DFT results

DFT-r2SCAN run on MoYGe (space group Pnma) finished: plasma frequency = 2.93 eV, rms band velocity at the Fermi level = 3.89 ×10⁵ m/s, ρλ = 22.9 ×10⁻¹⁶ Ω m², lowest plasma frequency ω_p = 2.34 eV, maximum plasma frequency = 3.65 eV, ρ × λ (best axis) = 14.6 ×10⁻¹⁶ Ω m²
DFT-HSE06 run on YB3O6 (space group Ibam) finished: calculated band gap E_g = 6.93 eV